[DFT (r2SCAN)] orthorhombic BaPtIn₄ in Cmcm: n(Ba 5p) per atom summed over filled states = 5.9, band center ε_5p − EF of occupied Ba states = -13.54 eV, n(Pt 5d) per atom summed over filled states = 9.1, band center ε_5d − EF of occupied Pt states = -3.33 eV, n(In 5s) per atom summed over filled states = 1.3, band center ε_5s − EF of occupied In states = -5.24 eV
[DFT-PBEsol] rhombohedral InGa₂B₂As₅ in R3m (remark: without LO-TO splitting): highest Γ-point phonon frequency = 627 cm-1